Calculated properties

CrLiGeO4 (space group P4_122), temperature: 300 by r²SCAN -> proportion of heat-carrying phonon scattering due to four-phonon interactions in an r2SCAN BTE calculation at 300 K 2.0 %, κ-weighted median phonon MFP (r2SCAN, BTE, 300 K) 182.7 nm